compound; space group; functional; magnetic moment [μB per formula unit]
tetragonal SrPdH2; P4_2/mmc; r²SCAN; 0.00
orthorhombic CsBaZnF6; Imma; r²SCAN; 0.00